Calculations on Ge4Te3S in P2/c, No. 13 with r2SCAN + spin-orbit coupling (remark: The undoped crystal's own electrons and holes change the coefficient by 10 μV/K or more up to 10¹⁸ per cm³ at 600 K and up to 10¹⁹ at 900 K, and the second set's often at heavier doping and lower temperature too. Those values hang on the gap, and on giving electrons and holes the same relaxation time. r2SCAN usually makes a gap too narrow. HSE06 gives these bands a gap of 0.65 eV) yield an undoped electrical conductivity over relaxation time at 300 K of 0.0015 ×10¹⁸ per Ω m s, an undoped electrical conductivity over relaxation time at 600 K of 0.23 ×10¹⁸ per Ω m s and an undoped electrical conductivity over relaxation time at 900 K of 1.9 ×10¹⁸ per Ω m s. With r2SCAN, we obtain for lanthanum palladium tin germanide (La3PdSn3Ge2) in P-62m, No. 189 a La 5d partial density of states at the Fermi level per eV per La atom of 0.58, a La 4f partial density of states at the Fermi level per eV per La atom of 0.085, a Pd 4d partial density of states at the Fermi level per eV per Pd atom of 0.25, a Sn 5s partial density of states at the Fermi level per eV per Sn atom of 0.076, a Sn 5p partial density of states at the Fermi level per eV per Sn atom of 0.32 and a Ge 4s partial density of states at the Fermi level per eV per Ge atom of 0.050. With r2SCAN+rVV10, we obtain for Pbam Y4C5(010) on F-43m InP(110) a shortest interfacial contact distance of 2.37 Å and an interface dipole barrier of -1.38 eV. With r2SCAN, we obtain for intermetallic La7Al in Fm-3m, No. 225 a N(E_F) of 1.09 per eV per atom. With r2SCAN, we obtain for Mg3Zn4Te7 in Cm a compression modulus of 44 GPa. Calculations on intermetallic Pd2Al in Pnma, No. 62 with HSE06 yield an electronic density of states near the Fermi level (within about 0.4 eV) of 0.286 states/eV per atom. With r2SCAN+rVV10, we obtain for Ba2Ni2Ge in R-3m a CIE 1976 lightness of 73, a colour parameter a* of 0.00, a CIE b* of -1 and a C* (CIELAB color) of 1. Calculations on (C8H14N2)Cl2 in P-1 with r2SCAN+rVV10 yield a density-of-states mass of conduction electrons of 4.2 m_e, a N_C (300 K) of 2.2e+20 cm^-3, an energy separation between the two lowest conduction bands of 0.37 eV, a hole effective mass of 2.5 m_e, a hole DOS mass m_dh of 2.6 m_e and a valence band effective density of states N_v at 300 K of 1.1e+20 cm^-3.